Computed values

We ran r2SCAN on lanthanum gold zinc germanide (La$_{2}$Au$_{4}$Zn$_{3}$Ge) (P$\bar{4}$m2, tetragonal) and found that its width of hyperbolic range is 0.00 eV and its mean interband ε2 from 800 to 2500 nm is 48. When strontium gold germanide (Sr$_{5}$Au$_{4}$Ge) (P4/mmm, tetragonal) is calculated with r2SCAN, the width of hyperbolic range is 0.00 eV and the mean interband ε2 from 800 to 2500 nm is 20. When intermetallic YPd$_{8}$Pt$_{4}$ (I4/mmm, tetragonal) is calculated with r2SCAN, the width of hyperbolic range is 0.00 eV and the mean interband ε2 from 800 to 2500 nm is 57. When intermetallic TaW$_{5}$Mo$_{6}$ (Immm, orthorhombic) is calculated with r2SCAN, the width of hyperbolic range is 0.00 eV and the mean interband ε2 from 800 to 2500 nm is 31.